Task: estimate the r²SCAN result for Hf3Mo2Pd (space group Cmmm).
Answer: elastic constant (C11) 214 GPa, elastic constant (C12) 129 GPa, elastic constant (C13) 128 GPa, elastic constant (C22) 250 GPa, elastic constant (C23) 132 GPa and elastic constant (C33) 245 GPa

Task: estimate the r²SCAN+rVV10 result for Pb3SnTe4 (space group P4/mmm).
Answer: elastic constant (C11) 81.5 GPa, elastic constant (C12) 49.4 GPa, elastic constant (C13) 4.1 GPa, elastic constant (C33) 127 GPa, elastic constant (C44) 15.9 GPa and elastic constant (C66) 61.6 GPa

Q: What does r²SCAN give for green phase Y211?
A: The elastic constant (C11) is 241 GPa, the elastic constant (C12) is 77.6 GPa, the elastic constant (C13) is 93.5 GPa, the elastic constant (C22) is 295 GPa, the elastic constant (C23) is 68.3 GPa and the elastic constant (C33) is 189 GPa.

Q: What does r²SCAN give for Rh2CuSb (space group I4/mmm)?
A: The elastic constant (C11) is 285 GPa, the elastic constant (C12) is 135 GPa, the elastic constant (C13) is 184 GPa, the elastic constant (C33) is 239 GPa, the elastic constant (C44) is 95.3 GPa and the elastic constant (C66) is 87.1 GPa.

Task: estimate the r²SCAN result for τ-MnAl (space group P4/mmm).
Answer: elastic constant (C11) 230 GPa, elastic constant (C12) 21.6 GPa, elastic constant (C13) 67.4 GPa, elastic constant (C33) 119 GPa, elastic constant (C44) 123 GPa and elastic constant (C66) 72.9 GPa

Task: estimate the r²SCAN+rVV10 result for β-cuprous aluminum tetrachloride.
Answer: elastic constant (C44) 8.9 GPa, elastic constant (C55) 7.3 GPa and elastic constant (C66) 10.1 GPa

Q: What does r²SCAN give for MnP-type tungsten phosphide?
A: The elastic constant (C11) is 348 GPa, the elastic constant (C12) is 120 GPa, the elastic constant (C13) is 206 GPa, the elastic constant (C22) is 331 GPa, the elastic constant (C23) is 158 GPa and the elastic constant (C33) is 480 GPa.

Q: What does r²SCAN give for YZn (space group Pnma)?
A: The elastic constant (C11) is 82.8 GPa, the elastic constant (C12) is 49.6 GPa, the elastic constant (C13) is 38.9 GPa, the elastic constant (C22) is 109 GPa, the elastic constant (C23) is 40.0 GPa and the elastic constant (C33) is 124 GPa.